Compound; Space group; Theory; Remark; Result
Ti₆ReMoNi₄; I4/mmm, No. 139; r²SCAN+rVV10; -; unit cell volume (Z = 2) 334.6 Å³
ScInBiO₂; I4mm, No. 107; rMS-RPBEl; -; "unit cell volume 187.6 Å³; number of formula units Z 2"
Hf₃MoRu₂; P4/mmm, No. 123; DFT-LDA; -; "conventional cell volume 98.79 Å³; number of formula units Z 1"
AgPtCu₁₀; I4/mmm, No. 139; optPBE-vdW; -; "volume of the conventional unit cell 312.3 Å³; number of formula units Z 2"
Cu₃AsSe₄; P4̄3m, No. 215; r²SCAN+D4; -; "volume of the unit cell 169.2 Å³; number of formula units Z 1"
WS3; P4/nmm; PET-OMAD-S (machine-learned potential); doubtful: it relaxed to a cell whose proportions differ from the given one's by over 8%; "cell volume V 227.5 Å³; number of atoms in the cell 8"
LaMo₅; P4/mmm, No. 123; optB88-vdW; -; "cell volume V (Z = 1) 109.7 Å³; volume per atom 18.29 Å³"
Al₅P₂As₂Sb; R3m, No. 160; GGA-PBEsol; -; "conventional cell volume (hexagonal axes) 692.0 Å³; number of atoms in the cell 30"